First-principles data

crystal, symmetry, theory, result
F₈Mg₃Zn, Immm, GGA-PBEsol, aggregate shear-wave velocity VS 3.591 km s⁻¹; Debye temperature from elastic wave velocities 535.8 K
CsN₂Sb, C2/c, HSE06, calculated Eg 2.58 eV